| Compound | Space group | Case | Theory | Remark | Result |
|---|---|---|---|---|---|
| Co$_{6}$Pt$_{12}$Cu | R-3, #148 | - | r2SCAN | - | average Co Bader charge 0.62 e; average Pt Bader charge -0.35 e; average Cu Bader charge 0.45 e |
| BiCrBO$_{5}$ | C2/c, #15 | - | r2SCAN+U | - | minimum B–O interatomic distance 1.49 Å; minimum Cr–O interatomic distance 1.78 Å; minimum Bi–O interatomic distance 2.30 Å |
| ScTiPd$_{6}$ | P4/mmm, #123 | - | HSE06 | doubtful | electronic density of states near the Fermi level (within about 0.2 eV) 0.186 states/eV per atom |
| Ti$_{3}$Ni$_{2}$Si$_{4}$ | C2/m, #12 | - | r2SCAN | - | minimum Ni–Si interatomic distance 2.17 Å; minimum Ti–Si interatomic distance 2.58 Å |
| K$_{3}$LiMn$_{2}$Cl$_{9}$ | P-3m1, #164 | - | HSE06 | - | theoretical energy gap for one spin direction 5.13 eV |
| Na$_{2}$Gd$_{2}$MgSi$_{4}$O$_{12}$F$_{2}$ | P2$_{1}$/c, #14 | - | r2SCAN | - | axial strain ε$_{a}$ (%) at a volume strain of 1% 0.42; Δb/b (%) per 1% ΔV/V 0.36; percentage lattice strain Δc/c at 1% volume dilatation 0.22 |
| V$_{6}$CrMn | Amm2, #38 | - | r2SCAN | - | formation energy from the elements -0.03 eV per atom |
| GaPSeS$_{3}$ | P1, #1 | N-on-S substitution (N$_{\mathrm{S}}$), site 1a at 0.36 0.86 0.26 | r2SCAN with HSE06 band edges | further charges may be stable | number of unpaired electrons per defect of charge 0 1; number of unpaired electrons per defect of charge -1 0.00 |